Computed values

molybdenum iron cobalt boride Mo₄FeCoB₄ (P4/m, tetragonal) | MACE-MPA-0 (machine-learned potential) | cell volume: 103.1 Å³ | number of formula units Z: 1
VLaGeN (P4/nmm, tetragonal) | DFT-r2SCAN | volume of the conventional unit cell (8 atoms): 135.1 Å³
magnesium iron oxide Mg₂Fe₂O₅ (Cmcm, orthorhombic) | r2SCAN+U | conventional cell volume (Z = 4): 351.4 Å³
lead cadmium tin telluride Pb₂CdSnTe₄ (R3̄m, rhombohedral) | MACE-MPA-0 (machine-learned potential) | cell volume V (hexagonal axes): 791.1 Å³ | number of atoms in the cell: 24
Sb2Te3 (Pnma) | r2SCAN+rVV10 | conventional cell volume (Z = 4): 673.4 Å³
Zn₂MgSSe₂ (Cm, monoclinic) | DFT-HSE06 | unit cell volume (Z = 2): 276.4 Å³
strontium aluminum oxide Sr₂Al₂O₅ (C2/m, monoclinic) | PET-OMat-S (machine-learned potential) | unit-cell volume: 237.0 Å³ | number of atoms in the cell: 18
strontium scandium hafnium oxide SrSc₂HfO₆ (P4/mmm, tetragonal) | DFT-r2SCAN | unit cell volume (Z = 1): 125.3 Å³
BIBO (bismuth triborate) | r2SCANh | unit cell volume: 226.2 Å³ | number of formula units Z: 2
scandium copper telluride ScCuTe₂ (P4̄2₁m, tetragonal) | SCAN0 | volume of the unit cell: 200.9 Å³ | number of formula units Z: 2
Ga₅P₂As₃ (Imm2, orthorhombic) | DFT-PBEsol | unit-cell volume: 431.8 Å³ | number of formula units Z: 2
L12 Rh₃Sc | DFT-PBEsol | volume of the conventional unit cell (4 atoms): 58.02 Å³
ZrHfSSe₃ (Pm, monoclinic) | rev-vdW-DF2 | volume of the conventional unit cell: 146.1 Å³ | number of formula units Z: 1
MoBaAsO₆ (P312, trigonal) | r2SCAN+U | unit cell volume (Z = 1): 130.9 Å³
ruthenium cobalt nickel silicide RuCo₂NiSi₈ (R3m, rhombohedral) | PET-OMat-S (machine-learned potential) | cell volume (hexagonal axes): 487.1 Å³ | number of formula units Z: 3
cesium bismuth sulfide CsBi₃S₅ (Pnma, orthorhombic) | r2SCAN+rVV10 | cell volume (36 atoms): 1039 Å³
Dy-Ni-In compound Dy₅Ni₂In₄ (Pbam, orthorhombic) | r2SCAN+rVV10 | unit cell volume: 498.3 Å³ | number of formula units Z: 2
Pt-Zn compound Pt₅Zn (P4/mmm, tetragonal) | vdW-DF-C09 | volume of the unit cell (Z = 1): 88.60 Å³ | volume per atom: 14.77 Å³
gadolinium copper oxide Gd₃CuO₆ (P1̄, triclinic) | DFT-r2SCAN | volume of the conventional unit cell (Z = 1): 133.6 Å³
Y-Pd-Cu-Ga compound YPd₂CuGa₂ (P3̄m1, trigonal) | r2SCAN-L | unit-cell volume (Z = 1): 103.2 Å³ | volume per atom: 17.21 Å³
β-Mo₂Bi₂O₉ | r2SCANh | conventional cell volume (Z = 8): 1536 Å³
scandium yttrium aluminum oxide Sc₂YAlO₆ (P6̄m2, hexagonal) | DFT-PBEsol | cell volume V (10 atoms): 121.5 Å³
Ga₄PAs₂Sb (Amm2, orthorhombic) | DFT-PBE | unit cell volume: 392.7 Å³ | number of formula units Z: 2
NdPd2Si (Pnma) | DFT-r2SCAN | volume of the unit cell (Z = 4): 296.0 Å³
Ti3TaC (C2/m) | DFT-r2SCAN | cell volume V (Z = 4): 302.6 Å³
strontium bismuth osmium oxide SrBi₂OsO₈ (Cmmm, orthorhombic) | DFT-r2SCAN | unit cell volume (24 atoms): 377.0 Å³
lead holmium fluoride PbHoF₅ (C2/c, monoclinic) | DFT-HSE06 | unit cell volume (Z = 4): 394.5 Å³
Al₂NP (P3m1, trigonal) | DFT (LDA) | cell volume (12 atoms): 176.3 Å³
Ba-Na-Y compound BaNa₂Y (P4/mmm, tetragonal) | HSE03 (remark: doubtful: it relaxed to a cell whose proportions differ from the given one's by over 8%) | cell volume V: 165.6 Å³ | number of atoms in the cell: 4
MoNb₃CN₂ (Immm, orthorhombic) | DFT-PBEsol | cell volume V (14 atoms): 161.9 Å³
InPb₃Se₃Br (Pm3̄m, cubic) | r2SCAN+rVV10 | volume of the unit cell (8 atoms): 233.7 Å³
rubidium potassium cadmium fluoride RbKCd₂F₆ (Fm3̄m, cubic) | SevenNet-l3i5 (machine-learned potential) | unit cell volume (40 atoms): 722.0 Å³ | volume per atom: 18.05 Å³